Compound	Symmetry	Theory	La 5d partial density of states at the Fermi level per eV per La atom	La 4f partial density of states at the Fermi level per eV per La atom	W 5d partial density of states at the Fermi level per eV per W atom	Si 3p partial density of states at the Fermi level per eV per Si atom
La2 Si4 W3	P2_1/c, no. 14	r2SCAN	0.21	0.072	0.72	0.084